{"compound": "VTaN", "space_group": "P3m1", "method": "PBEsol", "ρ [g/cc]": 11.53, "average nearest-neighbor distance [Å]": 2.049, "lattice parameter a [Å]": 2.985, "c-axis length [Å]": 4.592, "average of the 3 shortest interatomic distances from the V site [Å]": 2.004}
{"compound": "TiGe₂O₆", "space_group": "C2", "system": "(001) surface plane, thickness t = 5.8 Å", "method": "PBEsol", "valence band maximum below the vacuum level [eV]": 7.30}
{"compound": "GaSrSiH", "space_group": "P3m1", "system": "temperature: 600, doping: 20", "method": "a constant relaxation time in r2SCAN with spin-orbit coupling", "Seebeck coefficient at 600 K and an electron concentration of 10²⁰ cm⁻³ in the constant relaxation time approximation [μV/K]": -194, "S (p-type, 10²⁰ cm⁻³, 600 K, constant τ) [μV/K]": 166}
{"compound": "InScO₃", "space_group": "R-3", "system": "start: r²SCAN", "method": "G0W0@r2SCAN", "G0W0-corrected r2SCAN minimum direct band gap [eV]": 5.48, "lowest direct bandgap relative to the fundamental bandgap (one-shot GW from r2SCAN) [eV]": 0.22}
{"compound": "MgRh4Ir4", "space_group": "I4/mmm", "method": "r2SCAN", "solar absorptivity of a planar surface [%]": 23, "plasmonic quality factor −ε1/ε2 at 633 nm": 0.66, "reflectance at 633 nm [%]": 75, "visible light transmittance of a film 10 nm thick [%]": 11, "ΔR between polarizations at 633 nm [points]": 5, "second-largest principal plasma energy ħω_p as a fraction of the largest": 0.75}
{"compound": "SrPdC3", "space_group": "P6/mmm", "method": "PBEsol with the coupling to phonons", "Sommerfeld constant γ [mJ/(mol K²)]": 7.18}
{"compound": "In2AlN3", "space_group": "P-3m1", "system": "+1.2% uniaxial strain along [0001]", "method": "PET-MAD-S 1.6 (machine-learned potential)", "average volume per atom [Å³ per atom]": 11.2}
{"compound": "InCaN", "space_group": "Cmcm", "method": "r2SCAN+rVV10", "average volume per atom [Å³ per atom]": 17.6}
{"compound": "Ni₄GdB₄", "space_group": "P4₂/n", "method": "r2SCAN", "formation energy from the elements [eV per atom]": -0.43}
{"compound": "Na2Li2Cu4S5", "space_group": "R-3m", "method": "r2SCAN+rVV10", "ρ [g/cc]": 3.66, "energy above the convex hull of competing phases [meV/atom]": 36, "cohesive energy per atom [eV per atom]": 3.68, "DOS at the Fermi level [per eV per atom]": 0.32}
{"compound": "K2PtAs2", "space_group": "Cmcm", "method": "HSE06", "theoretical min. direct gap [eV]": 0.87}
{"compound": "AuScO₂", "space_group": "P6₃/mmc", "method": "PET-MAD-S 1.6 (machine-learned potential)", "κl,avg (300 K) [W/(m K)]": 18.40, "lattice thermal conductivity perpendicular to the c axis at 300 K [W/(m K)]": 15.47, "lattice thermal conductivity κL along c at 300 K [W/(m K)]": 24.27, "directionally averaged lattice thermal conductivity at 300 K without isotope scattering [W/(m K)]": 18.41}
{"compound": "Zn₂CdS₂Se", "space_group": "I-4m2", "system": "[100] axis strained by +2%, remaining dimensions unchanged", "method": "HSE06", "theoretical direct band gap [eV]": 2.380}
{"compound": "Li₂SO₄ (lithium sulfate)", "space_group": "P6₃/m", "method": "r2SCAN+rVV10", "lowest optical phonon frequency ω_opt(Γ) [cm-1]": 83, "highest Γ-point phonon frequency including LO–TO splitting [cm-1]": 1218}
{"compound": "rock-salt NaBr", "space_group": "Fm-3m", "system": "(110) surface, 10.5 Å film", "method": "AM05", "valence band maximum below the vacuum level [eV]": 5.66}
{"compound": "FeNi₃Mg₂O₈", "space_group": "R3m", "method": "r2SCAN", "remark": "the magnetic order is undecided", "magnetic moment per atom [μB per atom]": 0.14}